DFT results

| Formula | Space group | Functional | Remark | Result |
|---|---|---|---|---|
| PtIr | P4/mmm | PBEsol | - | cell volume V 29.01 Å³; number of formula units Z 1 |
| GaMgLiO3 | Imm2 | r2SCAN | - | cell volume V (Z = 2) 105.8 Å³; volume per atom 8.816 Å³ |
| YIn2ScN4 | C2/m | r2SCAN | - | cell volume V 205.8 Å³; number of formula units Z 2 |
| Ti4CoNiAl5 | Pm | r2SCAN | - | unit-cell volume (Z = 1) 168.2 Å³ |
| Ga2Ag2Y | I4/mmm | r2SCAN | - | volume of the unit cell (Z = 2) 198.7 Å³; volume per atom 19.87 Å³ |
| SrCu2P4 | I4/mmm | r2SCAN | - | conventional cell volume 257.8 Å³; number of atoms in the cell 14 |
| AlZn2Ti5 | I4/mmm | HSE06 | - | conventional cell volume 256.2 Å³; number of atoms in the cell 16 |
| Sn2Pb2S3Se | R-3m | optPBE-vdW | - | unit cell volume (hexagonal axes) 652.7 Å³; number of formula units Z 3 |
| InRh3CaGe | P-6m2 | AM05 | - | cell volume 109.9 Å³; number of formula units Z 1; volume per atom 18.32 Å³ |
| Al2GaAsN4 | I-42m | AM05 | - | unit cell volume 192.1 Å³; number of formula units Z 2; volume per atom 12.01 Å³ |
| K7Cs2O3I3 | P4/mmm | r²SCAN+rVV10 | - | cell volume (15 atoms) 473.0 Å³ |
| GaZnScSi | Pmmm | mBEEF | - | unit cell volume (Z = 1) 64.92 Å³; volume per atom 16.23 Å³ |
| CrNi6Pt2 | C2/m | r2SCAN | - | unit-cell volume (18 atoms) 216.2 Å³; volume per atom 12.01 Å³ |
| ordered Zr0.5Hf0.5S2 | Cmmm | PBEsol | - | cell volume V 267.8 Å³; number of atoms in the cell 12 |
| cubic disilver oxide | - | SevenNet-0 (machine-learned potential) | - | cell volume V 113.2 Å³; number of formula units Z 2 |
| Ru6Pd5Ni | Immm | r2SCAN | - | cell volume 331.8 Å³; number of formula units Z 2; volume per atom 13.83 Å³ |
| ordered Ga0.5Al0.5P0.75As0.25 | Pmm2 | PBE+D4 | - | cell volume V 167.0 Å³; number of atoms in the cell 8 |
| GaInB3As5 | Cm | PBEsol | - | volume of the conventional unit cell (20 atoms) 351.1 Å³ |
| Ir5Fe2Si | Pbam | HSE06 | not the ground state | cell volume 216.8 Å³; number of formula units Z 2 |
| Mg4GeS2O3 | Cm | PBEsol | - | cell volume (20 atoms) 296.3 Å³ |
| Ga4MnO8 | C2/m | r2SCAN | - | conventional cell volume (26 atoms) 281.8 Å³; volume per atom 10.84 Å³ |
| InAu5 | P-62m | r2SCAN | - | cell volume V 108.3 Å³; number of atoms in the cell 6; volume per atom 18.05 Å³ |
| Ni4Fe3 | I4/mmm | r2SCAN | - | cell volume 156.7 Å³; number of formula units Z 2; volume per atom 11.19 Å³ |
| TiZrHfTe6 | R3 | r²SCAN+D3(BJ) | - | volume of the unit cell (hexagonal axes) 798.5 Å³; number of formula units Z 3 |
| Nb5B8F2 | P-3m1 | r2SCAN | - | volume of the unit cell 152.2 Å³; number of formula units Z 1 |
| cubic indium monophosphide | F-43m | PET-OMat-S (machine-learned potential) | - | cell volume 211.6 Å³; number of atoms in the cell 8; volume per atom 26.45 Å³ |
| AgYS2 | P21/c | r2SCAN | - | cell volume (Z = 4) 363.5 Å³; volume per atom 22.72 Å³ |
| zinc-blende aluminium arsenide | F-43m | r2SCAN | - | volume of the unit cell (8 atoms) 182.9 Å³ |
| Sn2Ga4TeS | I-4 | PET-MAD-S 1.6 (machine-learned potential) | - | unit cell volume 442.2 Å³; number of formula units Z 2 |
| PtNa2O2 | Immm | r2SCAN | - | conventional cell volume 135.2 Å³; number of atoms in the cell 10; volume per atom 13.52 Å³ |
| AlAg3 | Cmmm | vdW-DF-cx | - | cell volume V (8 atoms) 131.3 Å³ |
| Y5Si3C | P63/mcm | r²SCAN+rVV10 | - | unit-cell volume (18 atoms) 396.9 Å³; volume per atom 22.05 Å³ |